DFT results

formula & space group & theory & result \\
\hline
orthorhombic thallium zinc plutonium sulfide (TlZnPuS$_{3}$) & Cmcm, No. 63 & r2SCAN+rVV10 & hole mass (along c) 0.65 m_e; hole mass (along a) 2.8 m_e; hole mass (along b) 38 m_e \\
triclinic silver manganese sulfide (AgMnS$_{2}$) & P-1, No. 2 & r2SCAN & hole mass (at 16° from b) 0.49 m_e; hole mass (at 16° from the normal to the bc plane) 0.85 m_e; hole mass (at 12° from the normal to the ab plane) 1.4 m_e \\
MoOF3 & Cm & r2SCAN+U+rVV10 & hole mass (along [101]) 3.0 m_e \\
rhombohedral copper aluminum chromium selenide (CuAl$_{2}$Cr$_{3}$Se$_{8}$) & R3m, No. 160 & r2SCAN & hole mass (in the ab plane) 1.0 m_e; hole mass (along c) 2.1 m_e \\